Calculated properties

With DFT-r2SCAN, we obtain for La2CdIn (Fm-3m) a states at the Fermi level of 0.56 per eV per atom.
Calculations on V6AlP (Pm-3) with DFT-r2SCAN yield a states at the Fermi level of 1.11 per eV per atom.